IrTa7 (Pm-3, #200) by HSE → DOS within ~0.2 eV of EF 0.617 states/eV per atom
RuIrLa4Ca4 (I4/mmm, #139), +1% isotropic strain within the (001) plane by r²SCAN → strain perpendicular to the (001) plane -0.774 %
Fe2ScCaSi2C (Cm, #8) by r²SCAN → single-crystal elastic constant C46 0.3 GPa
La2SnI2 (P-3m1), sheet, 2 layers by rVV10 → valence band maximum below the vacuum level 4.56 eV